Calculated properties

triclinic C12H14Cl2N2OSZn in P-1 by r2SCAN+rVV10 => formation enthalpy -0.23 eV/atom
YSc3Te6 in P21/m by r2SCAN+rVV10 => formation enthalpy -1.46 eV/atom
orthorhombic Y3Mn4Sn4 in Immm by r²SCAN => formation enthalpy -0.49 eV/atom
tetragonal WMoRuRh in P4/mmm, 4 + 4 superlattice by PET-OMat-S (machine-learned potential) => formation enthalpy -0.05 eV/atom
monoclinic Li7Ti11O24 in C2/m by r²SCAN => formation enthalpy -3.08 eV/atom
Hf3C2 in P-3m1 by GGA-PBEsol => formation enthalpy -0.83 eV/atom
zircon-type EuVO4 by BLYP => formation enthalpy -2.90 eV/atom
half-Heusler MnIrSn by PET-OMat (a learned potential that was trained on PBE), at its own relaxed structure and not DFT's => formation enthalpy -0.07 eV/atom